Simulation summary

Calculations on SnAu₃Ba₄ (Pmm2) with r2SCAN meta-GGA yield a product of resistivity and electron mean free path along the least favourable axis of 83.7 ×10⁻¹⁶ Ω m².
With r2SCAN+rVV10, we obtain for TlCaAsO₄·6H₂O (Pmn2₁) a volume of 10 Å^3/atom.
Calculations on TiFeIrGe (F-43m) with r2SCAN with spin–orbit coupling yield a magnetic anisotropy energy density of -2.45 MJ/m³ and a magnetic anisotropy energy (MAE) of -0.83 meV per magnetic atom.
With r2SCAN+U, we obtain for Sr3Fe2TiO9 (P-3m1) a Sr 4d projected DOS at the Fermi level (states/eV per Sr atom) of 0.002, a Fe 3d projected DOS at the Fermi level (states/eV per Fe atom) of 0.064, a Ti 3d projected DOS at the Fermi level (states/eV per Ti atom) of 0.014 and an O 2p projected DOS at the Fermi level (states/eV per O atom) of 0.10.